Calculated properties

DFT (r2SCAN) run on ordered Ga0.4Al0.6P (11-20) in R3m, No. 160, 5.8 Å film finished: γ_surf = 1.05 J m⁻²
r2SCAN+rVV10 run on BiCa3N in P63/mmc, No. 194, at 600 K finished: lattice contribution to the thermal conductivity along a within one grain of size 100 nm = 1.1 W m⁻¹ K⁻¹, grain-interior phonon thermal conductivity parallel to b at 100 nm grain size = 1.1 W m⁻¹ K⁻¹, κ_L ∥ c (within one 100 nm grain) = 5.1 W m⁻¹ K⁻¹
GW (G₀W₀@r2SCAN) run on WHfO5 in Cc, No. 9, niobium-on-tungsten substitution (Nb_W), 1 in 4 finished: theoretical maximum gap around the Fermi energy = 2.481 eV, theoretical E_LUMO − E_HOMO = 1.531 eV
TM run on Au3Mn2 in I4/mmm, No. 139 finished: net magnetization = 1.63 μB/atom
r2SCAN with HSE06 band edges run on AgInS2 in Pna21, In vacancy, in the growth that favours it most finished: defect formation energy at the valence band maximum (q = +3) = 1.43 eV, defect formation energy at the valence band maximum (q = +2) = 1.68 eV, defect formation energy at the valence band maximum (q = +1) = 1.94 eV, defect formation energy at the valence band maximum (q = -1) = 3.20 eV
r2SCAN+rVV10 run on TiBaSe2S in P4/mmm, No. 123 finished: number of electrons in occupied 3p states per S atom = 4.8, occupied S 3p band center relative to the Fermi level = -2.90 eV
DFT (r2SCAN) run on AgMg3Ca in Cmmm, No. 65 finished: real permittivity ε′ at 633 nm = -18, imaginary part of the dielectric function at 633 nm = 11
DFT-PBEsol run on CuPtMg4 in I422, No. 97 finished: frequency of the lowest Γ-point optical mode (negative values denote imaginary frequencies) = 125.9 1/cm, phonon resistivity ρ_ph perpendicular to c at T = 300 K = 6.123 micro-ohm cm, phonon-limited electrical resistivity ρ_c at 300 K = 10.53 micro-ohm cm, λ = 0.226, electronic mean free path ℓ at 300 K = 18.57 nm
r2SCAN with HSE06 band edges run on Cu3Ga3SiSe8 in P-4, P on Si's site, in the growth that favours it most finished: defect formation energy at the valence band maximum (q = +1) = -0.20 eV, defect formation energy at the valence band maximum (q = 0) = 0.95 eV, defect formation energy at the valence band maximum (q = -1) = 2.19 eV
WC run on In6P2As3Sb in P2/m, No. 10, neutral vacant phosphorus site (Va_P), 24-atom cell finished: density of states within about 0.4 eV of the Fermi energy = 0.369 states/eV per atom
r2SCAN+SOC run on Ru3WTi2Ta2 in P4mm, No. 99 finished: density of states within about 0.2 eV of the Fermi energy = 0.391 states/eV per atom
r2SCAN+rVV10 run on HgGe2S2 in R-3m finished: m_e* = 0.30 mₑ
DFT (r2SCAN) run on InMg2Y in F-43m, No. 216 finished: cell volume per atom = 24.0 Å³ per atom
DFT (r2SCAN) run on PuInBa2O6 in P-1, No. 2 finished: formation energy per atom = -2.87 eV/atom
r2SCAN+rVV10 run on fcc Pd(110) on top of cubic Mg2Ge(111) finished: shortest distance across the interface = 2.44 Å, interface dipole potential step ΔV = 1.72 eV
r2SCAN+U run on KTl2MoF6 in Fm-3m finished: net magnetization = 0.30 μB/atom
r2SCAN+rVV10 run on CoLa4Cl5 in C2/m, No. 12 finished: formation energy per atom = -1.97 eV/atom
r2SCAN+rVV10 run on Bi2Mg5Te2 (1 0 1) in P42/nmc, No. 137 (remark: may be polar) finished: γ_surf = 0.55 J m⁻²
r2SCAN + SOC run on Zn3BeTe4 in I-42m, electrons finished: thermoelectric power at 300 K and a carrier density of 1e+18 cm⁻³ = -436 μV/K, thermoelectric power at 300 K and a carrier density of 1e+19 cm⁻³ = -255 μV/K, thermoelectric power at 300 K and a carrier density of 1e+20 cm⁻³ = -132 μV/K, thermoelectric power at 300 K and a carrier density of 1e+21 cm⁻³ = -56 μV/K
DFT-PBEsol run on Al4Rh in R-3m, No. 166 finished: frequency of the lowest Γ-point optical mode (negative values denote imaginary frequencies) = 95.06 1/cm
DFT (r2SCAN) run on NiCa6Sr2 in Fm-3m, No. 225 finished: Sr-4d N(E_F) per eV per Sr atom = 0.67, Ca-3d N(E_F) per eV per Ca atom = 0.36, Ni-3d N(E_F) per eV per Ni atom = 0.099
r2SCAN+rVV10 run on Bi2Sr3Ba3N2 in P63/mmc, No. 194, at 300 K finished: median mean free path of heat carriers = 4.1 nm, median heat-carrier speed = 1.7 km s⁻¹, κ-weighted median phonon relaxation time = 3.8 ps
DFT-PBEsol run on Nb3Si5As in C2, No. 5 finished: Debye characteristic temperature from elastic data = 640.5 K
hybrid DFT (HSE06) run on Pb4CdSe5 in I4/mmm, No. 139 finished: cell volume per atom = 28.4 Å³ per atom
DFT (r2SCAN) run on Na6O9S2 in Fm-3m, No. 225 finished: centroid of the Na-projected phonon DOS = 197 1/cm, centroid of the S-projected phonon DOS = 682 1/cm, centroid of the O-projected phonon DOS = 481 1/cm
r2SCAN+rVV10 run on rhombohedral phosphorus finished: mean on-site force constant Φ_ii of P = 144 N/m
PET-OMat-S (machine-learned potential) run on ErOs2 in Fd-3m finished: speed of sound (longitudinal, polycrystalline) = 3.837 km s⁻¹, transverse acoustic velocity v_T in polycrystalline form = 1.270 km s⁻¹, Debye characteristic temperature from elastic data = 164.3 K
SevenNet-0 (machine-learned potential) run on Sn4Cu2Bi in R-3m, No. 166 finished: formation energy per atom = 0.03 eV/atom
r2SCAN+U+rVV10 run on cesium nickel chloride in P63/mmc, No. 194 finished: energy above hull (E_hull) = 0.0 meV per atom, density ρ = 3.82 g cm⁻³
r2SCAN with HSE06 band edges run on beta-silicon triboride, phosphorus-on-silicon substitution (P_Si), site 8i at 0.23 0.25 0.56, in the growth that favours it most (remark: further charges may be stable) finished: formation energy ΔE_f with the Fermi level at the center of the bandgap = 1.24 eV
DFT (r2SCAN) run on ordered Ga0.5Al0.5Bi in I-42d, No. 122 finished: formation energy per atom = -0.01 eV/atom
DFT (r2SCAN) run on AlCaGe2 in P-3m1, No. 164 finished: real permittivity ε′ at 633 nm = 21, imaginary part of the dielectric function at 633 nm = 11